{"formula": "MoTa3Si2C2", "sg": "#156", "xc": "PBEsol+DMFT", "Sommerfeld parameter γ [mJ/(mol K²)]": 6.224}